PET-OMat (a learned potential that was trained on PBE), at its own relaxed structure and not DFT's gives O$_4$SiZn$_2$ (space group R$\bar{3}$) a ΔE$_f$ of -2.04 eV atom⁻¹. As measured, O4SiZn2 (R-3) has a formation enthalpy of -1636.7 kJ/mol, or -2.4233 eV/atom (298 K). DFT-HSE06 gives ordered PbHg$_{0.5}$Zn$_{1.5}$Te$_3$ (space group P3m1) a ΔE$_f$ of -0.41 eV atom⁻¹. r2SCAN+rVV10 gives the calcium actinium protactinium selenide Ca$_2$AcPaSe$_6$ (space group R3) a ΔE$_f$ of -1.98 eV atom⁻¹. r2SCAN+rVV10 predicts that the rubidium lanthanum magnesium bromide RbLaMgBr$_6$ (space group P$\bar{3}$1c) has a ΔE$_f$ of -1.98 eV atom⁻¹. rSCAN gives Ti3Mo2C2N3 (space group R3m) (remark: doubtful: it includes the strain energy of another functional's geometry) a ΔE$_f$ of -1.03 eV atom⁻¹. DFT-PBEsol gives Cd$_2$S$_3$SeSn (space group P1) a ΔE$_f$ of -0.49 eV atom⁻¹. r2SCAN+rVV10 predicts that the plutonium bromide PuBr$_4$ (space group C2/c) has a ΔE$_f$ of -1.54 eV atom⁻¹. DFT-r2SCAN gives Ni$_4$Au$_2$Ag$_3$ intermetallic (space group C2/m) a ΔE$_f$ of 0.21 eV atom⁻¹. DFT-r2SCAN predicts that ScCoIrGa intermetallic (space group F$\bar{4}$3m) has a ΔE$_f$ of -0.63 eV atom⁻¹. DFT-r2SCAN predicts that ordered Rb$_{0.5}$Li$_{1.5}$Se (space group C2/m) has a ΔE$_f$ of -1.37 eV atom⁻¹. vdW-DF3-opt2 predicts that HfNbF6 (space group Fm-3m) (remark: doubtful: a missing or small moment may come from starting with too little spin, or none) has a ΔE$_f$ of -3.02 eV atom⁻¹. vdW-DF2 gives mixed-valence perovskite AuCl$_3$Cs a ΔE$_f$ of -1.31 eV atom⁻¹.